ScHf₂NbCo₈ [R3m], neutral Sc vacancy defect; r²SCAN; M_tot(with vacancy) − M_tot(pristine) -0.70 μB
SrZn₂P₂ [P-3m1], neutral Sr vacancy defect; r²SCAN; M_tot(with vacancy) − M_tot(pristine) 0.00 μB
B₁₄O [R3m], neutral B vacancy defect; r²SCAN; M_tot(with vacancy) − M_tot(pristine) 1 μB
ScMnPt₂ [P4/mmm], neutral Pt vacancy defect; r²SCAN; M_tot(with vacancy) − M_tot(pristine) 0.00 μB
Sc₃Hf₄N₈ [C2/m], neutral N vacancy defect; r²SCAN; M_tot(with vacancy) − M_tot(pristine) 1 μB
LiCd₂InS₄ [Cm], neutral S vacancy defect; HSE; M_tot(with vacancy) − M_tot(pristine) 0.00 μB
Ba2MoN3 [Cmce], neutral N vacancy; r²SCAN; M_tot(with vacancy) − M_tot(pristine) 0.00 μB
Mn₁₀AlSi₉N₂₀ [I-4], neutral N vacancy defect; r²SCAN; M_tot(with vacancy) − M_tot(pristine) 0.15 μB
Mg₃₀CoFeO₃₂ [P4/mmm], neutral O vacancy defect; r2SCAN+U; M_tot(with vacancy) − M_tot(pristine) 0.00 μB
ordered CdTe₀.₂Se₀.₈ [P3m1], neutral Cd vacancy defect; r2SCAN+rVV10; M_tot(with vacancy) − M_tot(pristine) 0.00 μB
Dy₃Se₄ [I-43d], neutral Se vacancy defect; r²SCAN (remark: 4f moments left out); M_tot(with vacancy) − M_tot(pristine) 0.00 μB
Mn₃Ir₅ [Cmmm], neutral Ir vacancy defect; r²SCAN; M_tot(with vacancy) − M_tot(pristine) 0.84 μB